## clinopyroxene magnesium metagermanate (C2/c)
r2SCAN results
Frohlich coupling (hole): 4.1
Frohlich coupling (electron): 1.6

## Mo2TeS3 (P3m1)
r2SCAN results
Frohlich coupling (hole): 0.072
Frohlich coupling (electron): 0.060